Computed values

## C21H17N (P-1, triclinic)
r²SCAN+rVV10 results
shortest C–H distance: 1.08 Å
shortest C–N distance: 1.28 Å
C–C nearest-neighbor distance: 1.38 Å

## BaPtSn2 (Cmcm)
r²SCAN results
bulk modulus K: 59 GPa

## Al1 O6 Sc3 (R3, rhombohedral), at 9 GPa
mBJ results
remark: doubtful
mh* (harmonic average over directions): 1.732 m_0

## Re2 Si1 Ta1 (Fm-3m, cubic)
r²SCAN results
E_f: -0.3 eV per atom

## Cs1 In1 Nb1 Te4 Tl1 (I222, orthorhombic)
PBE0 results
calculated min. direct gap: 2.493 eV

## Ag1 As2 Ni1 (P-3m1, trigonal)
r²SCAN results
imaginary part of the interband dielectric function at 0.5 eV: 26
imaginary part of the interband dielectric function at 0.75 eV: 25
imaginary part of the interband dielectric function at 1 eV: 27
imaginary part of the interband dielectric function at 1.25 eV: 29
imaginary part of the interband dielectric function at 1.5 eV: 31
imaginary part of the interband dielectric function at 2 eV: 25

## Ge5 V6 (Ibam, orthorhombic)
r²SCAN results
mean net atomic charge of V from Bader analysis: 0.87 e
mean net atomic charge of Ge from Bader analysis: -1.04 e

## Cl (Pbca), at 4 GPa
LDA results
mh* (harmonic average over directions): 1.041 m_0